[DFT (r2SCAN)] CrCu3Au12 in P4/mmm: plasma frequency = 6.42 eV, rms Fermi velocity = 9.12 ×10⁵ m/s, resistivity times mean free path = 11.6 ×10⁻¹⁶ Ω m², spin polarisation of current = 10 %
[r2SCAN+rVV10] La5AlTe4 in I4/m: plasma frequency = 2.92 eV, rms Fermi velocity = 5.02 ×10⁵ m/s, resistivity times mean free path = 29.5 ×10⁻¹⁶ Ω m², lowest plasma frequency = 2.75 eV, highest plasma frequency = 3.24 eV, resistivity times mean free path along best axis = 24.1 ×10⁻¹⁶ Ω m²
[DFT (r2SCAN)] Ca7Pd2Ag2 in Imm2: plasma frequency = 3.22 eV, rms Fermi velocity = 4.91 ×10⁵ m/s, resistivity times mean free path = 24.7 ×10⁻¹⁶ Ω m², lowest plasma frequency = 3.11 eV, highest plasma frequency = 3.41 eV, resistivity times mean free path along best axis = 23.1 ×10⁻¹⁶ Ω m²
[DFT (r2SCAN)] Ba8Ag2Ga in Cm: plasma frequency = 1.08 eV, rms Fermi velocity = 1.59 ×10⁵ m/s, resistivity times mean free path = 71.7 ×10⁻¹⁶ Ω m², lowest plasma frequency = 0.95 eV, highest plasma frequency = 1.22 eV, resistivity times mean free path along best axis = 59.4 ×10⁻¹⁶ Ω m²
[DFT (r2SCAN)] NiRh6Zn in C2/m: plasma frequency = 3.83 eV, rms Fermi velocity = 2.97 ×10⁵ m/s, resistivity times mean free path = 11.2 ×10⁻¹⁶ Ω m², lowest plasma frequency = 3.31 eV, highest plasma frequency = 4.09 eV, resistivity times mean free path along best axis = 10.4 ×10⁻¹⁶ Ω m²
[DFT (r2SCAN)] ScNiSn3 in Cmmm: plasma frequency = 3.52 eV, rms Fermi velocity = 5.76 ×10⁵ m/s, resistivity times mean free path = 24.8 ×10⁻¹⁶ Ω m², lowest plasma frequency = 1.83 eV, highest plasma frequency = 4.13 eV, resistivity times mean free path along best axis = 17.9 ×10⁻¹⁶ Ω m²
[DFT (r2SCAN)] Y8Ru3Pt2 in Cmmm: plasma frequency = 2.85 eV, rms Fermi velocity = 3.81 ×10⁵ m/s, resistivity times mean free path = 24.8 ×10⁻¹⁶ Ω m², lowest plasma frequency = 2.52 eV, highest plasma frequency = 3.23 eV, resistivity times mean free path along best axis = 21.1 ×10⁻¹⁶ Ω m²
[DFT (r2SCAN)] Ti2TaNi2Al5 in P4/mbm: plasma frequency = 2.65 eV, rms Fermi velocity = 2.44 ×10⁵ m/s, resistivity times mean free path = 18.4 ×10⁻¹⁶ Ω m², lowest plasma frequency = 2.60 eV, highest plasma frequency = 2.76 eV, resistivity times mean free path along best axis = 17.2 ×10⁻¹⁶ Ω m²
[DFT (r2SCAN)] filled skutterudite CaRu4P12: plasma frequency = 1.87 eV, rms Fermi velocity = 3.27 ×10⁵ m/s, resistivity times mean free path = 52.1 ×10⁻¹⁶ Ω m²
[DFT (r2SCAN)] Sc2IrSn in P4/mmm: plasma frequency = 3.94 eV, rms Fermi velocity = 4.52 ×10⁵ m/s, resistivity times mean free path = 15.8 ×10⁻¹⁶ Ω m², lowest plasma frequency = 3.58 eV, highest plasma frequency = 4.58 eV, resistivity times mean free path along best axis = 12.2 ×10⁻¹⁶ Ω m²
[r2SCAN+rVV10] Ba2Pt3AuSb4 in P-4m2: plasma frequency = 4.00 eV, rms Fermi velocity = 5.27 ×10⁵ m/s, resistivity times mean free path = 18.9 ×10⁻¹⁶ Ω m², lowest plasma frequency = 2.49 eV, highest plasma frequency = 4.58 eV, resistivity times mean free path along best axis = 14.8 ×10⁻¹⁶ Ω m²
[r2SCAN+rVV10] Pd5IrSe12 in C2/m: plasma frequency = 1.98 eV, rms Fermi velocity = 3.89 ×10⁵ m/s, resistivity times mean free path = 52.3 ×10⁻¹⁶ Ω m², lowest plasma frequency = 1.54 eV, highest plasma frequency = 2.19 eV, resistivity times mean free path along best axis = 43.4 ×10⁻¹⁶ Ω m²
[r2SCAN+rVV10] CsYbAlSe3 in Cmcm: plasma frequency = 0.60 eV, rms Fermi velocity = 1.49 ×10⁵ m/s, resistivity times mean free path = 333 ×10⁻¹⁶ Ω m², lowest plasma frequency = 0.23 eV, highest plasma frequency = 0.91 eV, resistivity times mean free path along best axis = 150 ×10⁻¹⁶ Ω m²
[r2SCAN+rVV10] TaSeS in P3m1: plasma frequency = 4.54 eV, rms Fermi velocity = 5.58 ×10⁵ m/s, resistivity times mean free path = 14.1 ×10⁻¹⁶ Ω m², lowest plasma frequency = 1.95 eV, highest plasma frequency = 5.39 eV, resistivity times mean free path along best axis = 10.1 ×10⁻¹⁶ Ω m²
[DFT (r2SCAN)] ZrNi5Si in P4/mmm: plasma frequency = 2.74 eV, rms Fermi velocity = 3.58 ×10⁵ m/s, resistivity times mean free path = 30.5 ×10⁻¹⁶ Ω m², lowest plasma frequency = 2.56 eV, highest plasma frequency = 2.82 eV, resistivity times mean free path along best axis = 29.8 ×10⁻¹⁶ Ω m²
[DFT (r2SCAN)] ScMg2Pd2 in C2/m: plasma frequency = 4.64 eV, rms Fermi velocity = 6.38 ×10⁵ m/s, resistivity times mean free path = 15.6 ×10⁻¹⁶ Ω m², lowest plasma frequency = 3.70 eV, highest plasma frequency = 5.20 eV, resistivity times mean free path along best axis = 13.1 ×10⁻¹⁶ Ω m²
[DFT (r2SCAN)] LaAgSi2 in Cmcm: plasma frequency = 3.60 eV, rms Fermi velocity = 6.19 ×10⁵ m/s, resistivity times mean free path = 24.8 ×10⁻¹⁶ Ω m², lowest plasma frequency = 3.32 eV, highest plasma frequency = 4.03 eV, resistivity times mean free path along best axis = 21.6 ×10⁻¹⁶ Ω m²
[DFT (r2SCAN)] Y3Zn2In2 in C2/m: plasma frequency = 3.08 eV, rms Fermi velocity = 3.79 ×10⁵ m/s, resistivity times mean free path = 21.8 ×10⁻¹⁶ Ω m², lowest plasma frequency = 2.28 eV, highest plasma frequency = 3.49 eV, resistivity times mean free path along best axis = 16.5 ×10⁻¹⁶ Ω m²
[DFT (r2SCAN)] Ti5Ag in Cmmm: plasma frequency = 2.17 eV, rms Fermi velocity = 2.14 ×10⁵ m/s, resistivity times mean free path = 24.0 ×10⁻¹⁶ Ω m², lowest plasma frequency = 1.82 eV, highest plasma frequency = 2.41 eV, resistivity times mean free path along best axis = 20.7 ×10⁻¹⁶ Ω m²
[DFT (r2SCAN)] NaCl-type thulium monoarsenide: plasma frequency = 2.02 eV, rms Fermi velocity = 6.76 ×10⁵ m/s, resistivity times mean free path = 83.1 ×10⁻¹⁶ Ω m²
[DFT (r2SCAN)] Ca2Au3Sn in Pmm2: plasma frequency = 4.90 eV, rms Fermi velocity = 7.49 ×10⁵ m/s, resistivity times mean free path = 16.5 ×10⁻¹⁶ Ω m², lowest plasma frequency = 4.60 eV, highest plasma frequency = 5.44 eV, resistivity times mean free path along best axis = 15.2 ×10⁻¹⁶ Ω m²
[DFT (r2SCAN)] ordered Ba0.5Ca0.5PdZn in P-3m1: plasma frequency = 4.13 eV, rms Fermi velocity = 6.49 ×10⁵ m/s, resistivity times mean free path = 20.2 ×10⁻¹⁶ Ω m², lowest plasma frequency = 1.94 eV, highest plasma frequency = 4.87 eV, resistivity times mean free path along best axis = 15.1 ×10⁻¹⁶ Ω m²
[r2SCAN+rVV10] LiTl3U2Se6 in C2/m: plasma frequency = 0.54 eV, rms Fermi velocity = 1.36 ×10⁵ m/s, resistivity times mean free path = 251 ×10⁻¹⁶ Ω m², lowest plasma frequency = 0.17 eV, highest plasma frequency = 0.84 eV, resistivity times mean free path along best axis = 108 ×10⁻¹⁶ Ω m²
[DFT (r2SCAN)] MoPt6Ag in P4/mmm: plasma frequency = 3.60 eV, rms Fermi velocity = 3.15 ×10⁵ m/s, resistivity times mean free path = 13.5 ×10⁻¹⁶ Ω m², lowest plasma frequency = 2.66 eV, highest plasma frequency = 3.98 eV, resistivity times mean free path along best axis = 11.0 ×10⁻¹⁶ Ω m²